DFT results

We ran r²SCAN+rVV10 on HgInGa₃As₄S [R3m] and found that its cell volume per atom is 24.2 Å³ per atom.